{"compound": "HoCr2O5", "space_group": "P21/c, monoclinic", "method": "r²SCAN+U", "remark": "4f moments left out", "M_tot per f.u. [μ_B]": 0.00}